{"formula": "antiperovskite Fe3SnC", "xc": "r²SCAN", "cell volume (Z = 1) [Å³]": 60.65}
{"formula": "BiFeO4", "sg": "I41md", "xc": "HSE", "cell volume (24 atoms) [Å³]": 287.5, "volume per atom [Å³]": 11.98}
{"formula": "TmAu3", "sg": "Pmmn", "xc": "r2SCANh", "cell volume [Å³]": 152.8, "number of atoms in the cell": 8, "volume per atom [Å³]": 19.10}
{"formula": "Sc2TiAl", "sg": "Fm-3m", "xc": "PET-OMat-S (machine-learned potential)", "cell volume [Å³]": 325.6, "number of atoms in the cell": 16, "volume per atom [Å³]": 20.35}